Calculated properties

According to r2SCAN, AlMnPt₂ (I4/mmm) has a volume of the unit cell (Z = 2) of 117.3 Å³.

According to MS0, SrYPt2Zn (F222) has a volume of the unit cell (20 atoms) of 455.0 Å³.